- BaSr3VO6 (R-3c): PBE+U (remark: another spin order may be lower) total magnetic moment 1.00 μB/formula unit
- Hf2Ti (P-6m2): DFT-r2SCAN (remark: the magnetic order is undecided) magnetic moment per formula unit 0.20 μB
- AlTaO4 (P2/c): DFT-r2SCAN magnetic moment 0.00 μB per formula unit
- In3SnGeSbAs2 (R3m): DFT-r2SCAN magnetic moment 0.00 μB per formula unit
- Sn2SbAs (R-3m): r2SCAN+rVV10 net magnetic moment 0.00 μB per formula unit
- La4Ga2O (I4/mmm): DFT-r2SCAN magnetic moment per formula unit 0.00 μB
- Pb4NdTe5 (R-3m): r2SCAN+rVV10 (remark: 4f moments left out) net moment 0.00 μB/formula unit
- SrCu2Cd2 (C2/m): DFT-r2SCAN total magnetic moment 0.00 μB/formula unit